First-principles data

According to modified Tersoff (force field), hexagonal diamond elemental silicon ([1-100]–[11-20] shear strain: +0.75%) has an energy relative to the unstrained cell of 0.230 meV/atom and a shear stress of 0.491 GPa.
At the r2SCAN level, Al in Fm-3m (+1.5% biaxial strain in the (001) plane, other dimensions held) (remark: doubtful: the k-mesh, or the interpolation on it, may be too coarse) shows an energy relative to the unstrained cell of 5.053 meV/atom and a mean in-plane stress, positive in tension of 3.221 GPa.
At the PBE level, a sheet of elemental phosphorus (biaxial strain ε∥ = -0.8%) shows an energy relative to the unstrained cell of 1.322 meV/atom and a mean in-plane stress, positive in tension of -0.677 N/m.
According to PET-MAD-S 1.6 (machine-learned potential), alpha-ditantalum carbide in P-3m1 ((0001) in-plane biaxial strain of -2.4%) has an energy relative to the unstrained cell of 22.86 meV/atom and a mean in-plane stress, positive in tension of -11.22 GPa.
At the LDA level, ordered ZnS0.5Se0.5 in P-4m2 ((001) in-plane biaxial strain of -1%) shows an energy relative to the unstrained cell of 1.284 meV/atom and a mean in-plane stress, positive in tension of -0.951 GPa.
At the PET-MAD-S 1.6+D3(BJ) (machine-learned potential) level, 2H-stannic sulfide in P-3m1 ((0001) in-plane biaxial strain of -1%) shows an energy relative to the unstrained cell of 2.428 meV/atom and a mean in-plane stress, positive in tension of -1.726 GPa.